Simulation summary

formula	space group	theory	remark	result
trigonal Mg2SnF6	P-31m	r2SCAN+rVV10	-	unit cell volume 120.0 Å³; number of atoms in the cell 9; volume per atom 13.33 Å³
hexagonal RbCdBr3	P63mc	rSCAN	-	unit cell volume 339.6 Å³; number of atoms in the cell 10
orthorhombic KPbBi	Imm2	r²SCAN	-	unit cell volume 437.8 Å³; number of atoms in the cell 12; volume per atom 36.48 Å³
trigonal CdHg2Se3	P3m1	SevenNet-0+D3(BJ) (machine-learned potential)	-	unit cell volume (Z = 1) 175.9 Å³; volume per atom 29.32 Å³
hexagonal Cd3Y2In3	P-6m2	PET-OMat-S (machine-learned potential)	-	unit cell volume 223.0 Å³; number of formula units Z 1
rhombohedral LaIr	R-3m	PET-OMat-S (machine-learned potential)	-	unit cell volume (hexagonal axes, 12 atoms) 377.7 Å³; volume per atom 31.47 Å³
monoclinic Sr3Zn4Sn2	C2/m	r²SCAN	-	unit cell volume 483.3 Å³; number of atoms in the cell 18
RhNiAgIn3	Amm2	MACE-MPA-0 (machine-learned potential)	-	unit cell volume (Z = 2) 211.2 Å³
trigonal Al3PAs2	P3m1	GGA-PBEsol	-	unit cell volume 132.5 Å³; number of formula units Z 1
orthorhombic Na2PtO2	Immm	r²SCAN	-	unit cell volume 135.2 Å³; number of atoms in the cell 10; volume per atom 13.52 Å³
tetragonal CsCdTl3	P4/nmm	r²SCAN	-	unit cell volume (10 atoms) 353.3 Å³
A15 V3Co	-	r2SCAN+rVV10	-	unit cell volume (8 atoms) 97.60 Å³; volume per atom 12.20 Å³
monoclinic GeSi2	P21/m	r2SCAN+rVV10	-	unit cell volume (12 atoms) 249.6 Å³
orthorhombic TaNbSb2	Imm2	PW91	-	unit cell volume 171.1 Å³; number of formula units Z 2
triclinic Li2SrPuBr8	P-1	r2SCAN+rVV10	-	unit cell volume 380.2 Å³; number of formula units Z 1; volume per atom 31.68 Å³
orthorhombic ZrAgGaAl	Pmmm	r²SCAN	-	unit cell volume (4 atoms) 70.20 Å³; volume per atom 17.55 Å³
cubic Hf2SiN4	Fd-3m	MACE-MPA-0 (machine-learned potential)	-	unit cell volume (56 atoms) 646.8 Å³
tetragonal MgIn2Te4	I-42m	r2SCAN+rVV10	-	unit cell volume 490.8 Å³; number of formula units Z 2; volume per atom 35.06 Å³
hexagonal VMnB4	P6/mmm	r²SCAN	-	unit cell volume (Z = 1) 46.62 Å³
Cu2MnAlO4	P-3m1	CHGNet 0.3.0 (machine-learned potential)	-	unit cell volume (8 atoms) 87.63 Å³
cubic perovskite AgNiF3	Pm-3m	r²SCAN	-	unit cell volume (5 atoms) 61.05 Å³
LaPd4P2	P42/mnm	r²SCAN	-	unit cell volume (Z = 2) 234.4 Å³
hexagonal CdIn	P-6m2	rev-vdW-DF2	-	unit cell volume 49.77 Å³; number of formula units Z 1
TiVAlN	P-6m2	MS2	-	unit cell volume 98.21 Å³; number of atoms in the cell 8
rhombohedral CdZnSn2GeTe5	R3m	r²SCAN	-	unit cell volume (hexagonal axes, Z = 3) 947.7 Å³
tetragonal GeSc2Te4	I-4m2	GGA-PBE	-	unit cell volume 409.4 Å³; number of formula units Z 2
hexagonal Mg2Ni3O8	P63mc	r2SCAN+U	-	unit cell volume (Z = 2) 252.7 Å³
monoclinic Nd5Ir2	C2/c	r²SCAN	-	unit cell volume 810.3 Å³; number of formula units Z 4
corundum V2O3	R-3c	PET-OMat-S (machine-learned potential)	doubtful: it relaxed to a cell whose proportions differ from the given one's by over 8%	unit cell volume (hexagonal axes, 30 atoms) 321.7 Å³
monoclinic La3SbO3	C2/m	r²SCAN	-	unit cell volume 622.2 Å³; number of atoms in the cell 28
cubic TaNbWMo	P-43m	PET-OMat-S (machine-learned potential)	-	unit cell volume 272.1 Å³; number of formula units Z 4
olivine LiFePO4	-	optB86b-vdW	-	unit cell volume 289.0 Å³; number of formula units Z 4